Simulation summary

Crystal, Space group, Theory, Result
KAuS2O8, No. 2, MACE-MPA-0 (machine-learned potential), unit cell volume (12 atoms) 193.2 Å³
Sr2Cu2In2Se3S3, Cm, PET-OMat-S (machine-learned potential), cell volume (24 atoms) 546.1 Å³; volume per atom 22.76 Å³
PtZnSi, No. 216, vdW-DF-cx, volume of the conventional unit cell (Z = 4) 196.3 Å³
MoMnAs2, P21/m, r2SCAN meta-GGA, unit cell volume (Z = 2) 132.8 Å³; volume per atom 16.60 Å³
Ga2S3, No. 167, PET-OMAD-S (machine-learned potential), cell volume (hexagonal axes) 539.8 Å³; number of formula units Z 6; volume per atom 17.99 Å³
La2AsI2, No. 164, r2SCAN+rVV10, volume of the unit cell (Z = 1) 181.9 Å³
FeNiB2, No. 38, PET-OMat-S (machine-learned potential), volume of the unit cell (Z = 2) 63.63 Å³
BaMn2Bi2, No. 139, BEEF-vdW, cell volume V (Z = 2) 303.5 Å³
AuCu3-type LuPt3, -, DFT (PBEsol), unit-cell volume 65.32 Å³; number of atoms in the cell 4
SnSi5, No. 119, DFT-LDA, cell volume V 257.9 Å³; number of atoms in the cell 12
WMoN, No. 129, SevenNet-0 (machine-learned potential), cell volume (6 atoms) 74.60 Å³
Co2NiCu3, No. 164, MACE-MPA-0 (machine-learned potential), volume of the unit cell 68.34 Å³; number of atoms in the cell 6